HSE06 predicts that RhCoLa2Si6 in Amm2 has a unit cell volume (20 atoms) of 342.6 Å³ and a volume per atom of 17.13 Å³.

r2SCAN predicts that Ni5CuB6 in Cm has a unit cell volume (24 atoms) of 211.6 Å³ and a volume per atom of 8.819 Å³.

r2SCAN predicts that CuLaSe in P4/nmm has a unit cell volume (Z = 2) of 151.9 Å³.

r2SCAN predicts that MgLu2BaO5 in Immm has a volume of the unit cell (18 atoms) of 237.8 Å³.

r2SCAN gives Ta2VC3 in Immm a cell volume V (12 atoms) of 125.9 Å³.

EAM (force field) gives TiAg in Pmma a unit cell volume of 70.95 Å³ and a number of atoms in the cell of 4.

r²SCAN+rVV10 gives CaCoB in P4/nmm a unit cell volume of 101.3 Å³ and a number of atoms in the cell of 6.

MS1 predicts that fluorite-type In2Au has a cell volume (12 atoms) of 279.3 Å³.

PBEsol predicts that CdCuAgGeSeS3 in P1 has a volume of the unit cell (Z = 1) of 172.0 Å³.

PBE predicts that Mn2La3I in P-62m has a cell volume V (Z = 1) of 189.0 Å³.

PBEsol gives PtZrSi4 in Amm2 a volume of the conventional unit cell (12 atoms) of 182.6 Å³ and a volume per atom of 15.21 Å³.

r2SCAN predicts that Nb2Ti2Sb2N3 in P-3m1 has a volume of the conventional unit cell of 135.5 Å³ and a number of formula units Z of 1.

r2SCAN predicts that Cu2Pd6Hf in C2/m has a unit cell volume of 265.1 Å³ and a number of atoms in the cell of 18.

PET-OMat-S (machine-learned potential) gives Pt5CoFe4 in P4/mmm a unit-cell volume of 138.8 Å³ and a number of formula units Z of 1.

HSE06 gives GaAlSe3 in Cc a cell volume V of 511.6 Å³ and a number of atoms in the cell of 20.

r2SCAN gives Co5Ge7 in I4mm a unit cell volume of 326.9 Å³ and a number of formula units Z of 2.